Task: estimate the GGA-PBEsol result for IrLaSbO$_{6}$ (space group P312).
Answer: cell volume 124.7 Å³, number of atoms in the cell 9 and volume per atom 13.85 Å³

Task: estimate the GGA-PBE result for LaCuTi2O6 (space group P4/mmm).
Answer: cell volume (Z = 1) 118.1 Å³